First-principles data

Crystal  Symmetry  Theory  Magnetic moment [μB per formula unit]
FeSi-type RhSi  -  r2SCAN meta-GGA  0.00
TaMoGaB2  Pmmn  r2SCAN meta-GGA  0.00